Computed values

[SevenNet-0 (machine-learned potential)] strontium hafnate (SrHfO3) (P4mm, #99) (remark: doubtful): unit-cell volume = 71.02 Å³, number of formula units Z = 1, volume per atom = 14.20 Å³
[r²SCAN] thulium pyrogermanate (Tm2Ge2O7) (P41212, #92): unit-cell volume (44 atoms) = 554.0 Å³
[r2SCAN+rVV10] KNi2Sb2 (I4/mmm): unit-cell volume = 223.7 Å³, number of atoms in the cell = 10
[GGA-PBE] dicalcium plumbide (Ca2Pb) (Fm-3m, #225): cell volume V = 445.7 Å³, number of atoms in the cell = 12
[r²SCAN] intermetallic YCoSn (Pnma, #62): unit cell volume = 252.8 Å³, number of formula units Z = 4
[r²SCAN] intermetallic Ti2NbSn (Cmcm, #63): unit cell volume = 288.2 Å³, number of formula units Z = 4
[GGA-PBEsol] intermetallic NbIr3 (Pm-3m, #221): cell volume (Z = 1) = 58.51 Å³, volume per atom = 14.63 Å³
[DFT-LDA] 2H-silver: cell volume = 32.11 Å³, number of atoms in the cell = 2
[r²SCAN] Na6SO5 (P3, #143): conventional cell volume = 165.6 Å³, number of formula units Z = 1, volume per atom = 13.80 Å³
[r²SCAN] NaZnSi3 (I4mm): conventional cell volume = 178.1 Å³, number of atoms in the cell = 10
[DFT-LDA] zirconium vanadium antimonide (ZrVSb) (I4/mmm, #139): unit-cell volume (12 atoms) = 222.4 Å³, volume per atom = 18.53 Å³
[r²SCAN] LaGeSi (I-4m2): cell volume V (12 atoms) = 276.2 Å³, volume per atom = 23.02 Å³
[r²SCAN] Bi2GeO5 (Cmc21): unit cell volume = 469.0 Å³, number of atoms in the cell = 32
[GGA-PBEsol] zirconium aluminum nitride (Zr3AlN) (Cmcm, #63): unit cell volume (Z = 4) = 341.5 Å³
[GGA-PBEsol] TiV3CN3 (Pm-3m): volume of the unit cell (8 atoms) = 69.75 Å³
[r²SCAN] BaSr2Ca4Hg (P4/mmm): unit cell volume = 353.4 Å³, number of atoms in the cell = 8
[r2SCAN+U] Li9Fe5O14 (P-1): volume of the unit cell (28 atoms) = 238.8 Å³
[vdW-DF2] SrHfPdAs2 (I-4m2): conventional cell volume = 250.4 Å³, number of atoms in the cell = 10
[HSE] cerium tin oxide (Ce3SnO8) (Pm-3m, #221): volume of the unit cell (12 atoms) = 151.1 Å³
[PBE+D3] GaAl2P3 (P3m1): unit cell volume = 123.1 Å³, number of formula units Z = 1
[GGA-PBE] In3GaAs4 (P-43m): unit cell volume (8 atoms) = 224.9 Å³
[rev-vdW-DF2] Hf2SiP3 (P-4m2, #115): volume of the conventional unit cell (Z = 1) = 98.78 Å³, volume per atom = 16.46 Å³
[SevenNet-0+D3(BJ) (machine-learned potential)] cadmium scandium oxide (CdSc2O4) (Fd-3m, #227): volume of the conventional unit cell = 736.1 Å³, number of atoms in the cell = 56
[GGA-PBEsol] intermetallic ScCo2Ga (Cmcm, #63): conventional cell volume (Z = 4) = 215.9 Å³, volume per atom = 13.49 Å³